Computed values

## V2CrZn (space group P4/mmm)
r2SCAN meta-GGA results
cohesive energy: 3.56 eV/atom
total density of states (TDOS) at E_F: 0.26 per eV per atom
bare Sommerfeld coefficient: 2.44 mJ/(mol K²)
calculated density: 7.04 g/cm^3

## tetragonal MgIn15Bi4 (space group P4/mmm, No. 123)
r2SCAN+rVV10 results
cohesive energy: 2.57 eV/atom
total density of states (TDOS) at E_F: 0.42 per eV per atom
bare Sommerfeld coefficient: 19.8 mJ/(mol K²)
calculated density: 7.88 g/cm^3
energy of formation including the spin-orbit interaction: 0.007 eV/atom